PET-OMat-S (machine-learned potential) run on cubic intermetallic Ca2PtPd (Fm-3m) finished: unit cell volume = 346.5 Å³, number of formula units Z = 4
r2SCAN+SOC run on trigonal Ta3RuVN5 (tantalum ruthenium vanadium nitride) (P3m1) finished: unit cell volume (Z = 1) = 103.2 Å³, volume per atom = 10.32 Å³
PW91 run on CdHgSn2S4 (P3m1) (remark: doubtful: it relaxed to a cell whose proportions differ from the given one's by over 8%) finished: unit cell volume = 229.4 Å³, number of formula units Z = 1
optB88-vdW run on orthorhombic intermetallic AgCuCoSn (Pmmm) finished: volume of the conventional unit cell (Z = 1) = 61.92 Å³, volume per atom = 15.48 Å³
revTPSS run on NbRhAl2 (P4/mmm) finished: cell volume V = 59.37 Å³, number of atoms in the cell = 4
DFT-PBE run on tetragonal NaBiTi2O6 (NBT) (P4mm) (remark: doubtful: it relaxed to a cell whose proportions differ from the given one's by over 8%) finished: unit-cell volume (10 atoms) = 133.4 Å³, volume per atom = 13.34 Å³
DFT-r2SCAN run on cubic intermetallic CaCu4In (F-43m) finished: cell volume V = 372.7 Å³, number of atoms in the cell = 24, volume per atom = 15.53 Å³
BEEF-vdW run on Heusler TaRu2Al finished: volume of the unit cell (16 atoms) = 237.6 Å³
PET-OMat-S (machine-learned potential) run on CoPtGeSi (P21) finished: volume of the conventional unit cell = 112.0 Å³, number of atoms in the cell = 8
HSE03+SOC run on rhombohedral LiLu2NbO6 (lithium lutetium niobium oxide) (R3) finished: unit-cell volume (hexagonal axes) = 385.6 Å³, number of formula units Z = 3
LAK run on erlichmanite (osmium(IV) sulfide) finished: volume of the conventional unit cell = 184.5 Å³, number of atoms in the cell = 12
PET-OMat-S (machine-learned potential) run on PdB3 (P-6m2) finished: unit cell volume (Z = 1) = 34.91 Å³
DFT-r2SCAN run on orthorhombic ordered Al0.25Ga0.75P (Amm2) finished: unit-cell volume = 342.6 Å³, number of atoms in the cell = 16, volume per atom = 21.41 Å³
DFT-PBEsol run on rhombohedral B7As3Bi4 (R3m) finished: unit cell volume (hexagonal axes) = 728.5 Å³, number of formula units Z = 3
MACE-MPA-0+D3(BJ) (machine-learned potential) run on orthorhombic ZnSnPSb (I212121) finished: unit cell volume (Z = 4) = 421.2 Å³
DFT-PBEsol run on tetragonal ThNi2Si2 (thorium nickel silicide) (I4/mmm) finished: cell volume V = 154.8 Å³, number of formula units Z = 2, volume per atom = 15.48 Å³
MACE-MPA-0 (machine-learned potential) run on TiVO4 (I-4m2) finished: unit cell volume (Z = 2) = 139.5 Å³
DFT-PBE run on orthorhombic Sc2GaN3 (scandium gallium nitride) (Immm) finished: cell volume V = 132.3 Å³, number of atoms in the cell = 12
vdW-DF2 run on GdMnO3 (Pnma) finished: unit-cell volume = 251.0 Å³, number of formula units Z = 4
DFT-r2SCAN run on trigonal Na2Nb2Se3S (P3m1) finished: unit cell volume = 158.2 Å³, number of formula units Z = 1
r2SCAN+rVV10 run on Ta3NbRe2 (P4/mmm) finished: unit cell volume = 99.64 Å³, number of atoms in the cell = 6
MACE-MPA-0 (machine-learned potential) run on hexagonal Ge3Si (P63mc) finished: conventional cell volume = 180.9 Å³, number of formula units Z = 2, volume per atom = 22.61 Å³
DFT-PBEsol run on HfGeSi2O8 (I-4m2) finished: unit cell volume (24 atoms) = 245.1 Å³
SevenNet-l3i5 (machine-learned potential) run on tetragonal RbKSc2P2O (I4mm) finished: unit cell volume = 327.6 Å³, number of atoms in the cell = 14
DFT-r2SCAN run on tetragonal Cd3WN4 (cadmium tungsten nitride) (I-42m) finished: unit cell volume (16 atoms) = 244.2 Å³
DFT-PBE run on orthorhombic SrBeO2 (strontium beryllium oxide) (Cmcm) finished: volume of the unit cell = 182.5 Å³, number of atoms in the cell = 16
r2SCAN+SOC run on tetragonal ordered Hf0.25Zr0.75VN (I4mm) finished: volume of the conventional unit cell (24 atoms) = 303.7 Å³
DFT-PBEsol run on orthorhombic intermetallic PtFeNi4 (Pmmm) finished: conventional cell volume = 68.41 Å³, number of atoms in the cell = 6
rev-vdW-DF2 run on trigonal MoSn2S6 (molybdenum tin sulfide) (P-31m) finished: cell volume V (Z = 1) = 195.0 Å³
DFT-PBE run on trigonal ScAl2N3 (scandium aluminum nitride) (P3m1) finished: cell volume (6 atoms) = 71.84 Å³, volume per atom = 11.97 Å³
DFT-PBEsol run on Si3Ge3N8 (R3) finished: volume of the conventional unit cell (hexagonal axes) = 438.4 Å³, number of formula units Z = 3
TPSSh run on tetragonal B2NP (P-4m2) finished: unit cell volume (4 atoms) = 34.78 Å³